{"compound": "tetragonal NbPd", "space_group": "P4/nmm, tetragonal", "method": "PBEsol+DMFT", "largest screened d-shell local moment in the paramagnetic phase [Bohr magnetons]": 0.156, "largest unscreened (instantaneous) d-shell local moment [Bohr magnetons]": 1.760, "mass enhancement factor": 1.134}
{"compound": "cubic HfMnRhNi", "space_group": "F-43m, cubic", "method": "PBEsol+DMFT", "largest screened d-shell local moment in the paramagnetic phase [Bohr magnetons]": 3.765, "largest unscreened (instantaneous) d-shell local moment [Bohr magnetons]": 3.882}
{"compound": "monoclinic PtVMoTe6", "space_group": "Cm, monoclinic", "method": "PBEsol+DMFT", "largest screened d-shell local moment in the paramagnetic phase [Bohr magnetons]": 0.294, "largest unscreened (instantaneous) d-shell local moment [Bohr magnetons]": 1.907, "mass enhancement factor": 1.164}
{"compound": "L10 CrPt", "space_group": "P4/mmm", "method": "PBEsol+DMFT", "largest screened d-shell local moment in the paramagnetic phase [Bohr magnetons]": 3.553, "largest unscreened (instantaneous) d-shell local moment [Bohr magnetons]": 3.789}
{"compound": "monoclinic Cr3Hf2Ta3C8", "space_group": "P2/m, monoclinic", "system": "uniaxial strain ε = +3% along [001]", "method": "PBEsol+DMFT", "largest screened d-shell local moment in the paramagnetic phase [Bohr magnetons]": 1.280, "largest unscreened (instantaneous) d-shell local moment [Bohr magnetons]": 2.242, "mass enhancement factor": 2.350}
{"compound": "trigonal MnNiSe2O8", "space_group": "P-3m1, trigonal", "method": "PBEsol+DMFT", "remark": "not the ground state", "largest screened d-shell local moment in the paramagnetic phase [Bohr magnetons]": 4.894, "largest unscreened (instantaneous) d-shell local moment [Bohr magnetons]": 4.904}
{"compound": "cubic Ba2RuZnO6", "space_group": "Fm-3m, cubic", "method": "PBEsol+DMFT", "remark": "not the ground state", "largest screened d-shell local moment in the paramagnetic phase [Bohr magnetons]": 1.393, "largest unscreened (instantaneous) d-shell local moment [Bohr magnetons]": 2.081, "mass enhancement factor": 2.123}
{"compound": "MnNiGe4", "space_group": "P4/mmm", "method": "PBEsol+DMFT", "largest screened d-shell local moment in the paramagnetic phase [Bohr magnetons]": 2.241, "largest unscreened (instantaneous) d-shell local moment [Bohr magnetons]": 2.795}